DFT results

- Mg₃Pt₃Al₂ (space group Immm, no. 71): r2SCAN meta-GGA unit-cell volume 249.9 Å³, number of atoms in the cell 16
- RbPbLu4Te4 (space group P63/mmc): r2SCAN meta-GGA unit-cell volume (20 atoms) 631.2 Å³